formula	symmetry	functional	result
Ba₃GeS₄	P4/mmm	PET-OMat-S (machine-learned potential)	volume of the conventional unit cell (Z = 1) 247.8 Å³
strontium yttrium cobalt oxide (Sr₂YCoO₅)	P2₁/c	r2SCAN+U	volume of the unit cell 534.6 Å³; number of formula units Z 4
BiSe2S3F	P1	rVV10	volume of the unit cell (Z = 1) 174.8 Å³; volume per atom 24.97 Å³
AlTlAs₂S₅	P1	r²SCAN	cell volume (9 atoms) 229.9 Å³
rubidium lithium promethium selenide (RbLiPm₂Se₄)	Cmcm	r2SCAN+rVV10	cell volume V (32 atoms) 900.2 Å³
calcium scandium selenide (CaSc₄Se₅)	C2/m	r²SCAN	unit-cell volume (20 atoms) 427.0 Å³
calcium scandium vanadium oxide (Ca₂ScVO₆)	I4/m	LDA	cell volume V (20 atoms) 218.5 Å³; volume per atom 10.92 Å³
scandium nitride (Sc₂N)	R-3m	rev-vdW-DF2	conventional cell volume (hexagonal axes) 141.6 Å³; number of atoms in the cell 9